According to r2SCAN+rVV10, triclinic C₁₆H₁₂Cl₂N₄Zn (space group P1̄, no. 2) has a calculated band gap of 2.38 eV. At the HSE06 level, orthorhombic CsSr₂BiO₅ (space group Immm, no. 71) shows a calculated band gap of 2.77 eV. According to PBEsol, Pd3Si4 (space group R-3m) (-1.2% biaxial strain in the (0001) plane) has a calculated band gap of 0.00 eV. At the r2SCAN level, rhombohedral Ti₅In₂C₃ (space group R3̄m, no. 166) shows a calculated band gap of 0.00 eV. At the HSE06 level, monoclinic TaW₂Ru (space group Pm, no. 6) shows a calculated band gap of 0.00 eV. At the HSEsol level, anti-Ruddlesden–Popper Ba₄As₂O shows a calculated band gap of 1.14 eV. According to HSE06, CsGeClF2 (space group P21/m) has a calculated band gap of 4.48 eV. At the r2SCAN level, monoclinic Pd₈Bi₂Sb (space group C2/m, no. 12) shows a calculated band gap of 0.00 eV.